| formula | symmetry | theory | result |
|---|---|---|---|
| FeCu4Pd4 | I4/mmm | SevenNet-0 (machine-learned potential) | unit cell volume (18 atoms) 241.9 Å³ |
| Be5Te3Se2 | I-4m2 | r2SCAN | unit cell volume 407.6 Å³; number of formula units Z 2; volume per atom 20.38 Å³ |
| tetragonal LaNbO₃ | P4/mbm, #127 | r2SCAN | unit cell volume (Z = 2) 132.7 Å³; volume per atom 13.27 Å³ |
| Pb2ZrSnO6 | Fmm2 | r2SCAN | unit cell volume 565.6 Å³; number of atoms in the cell 40 |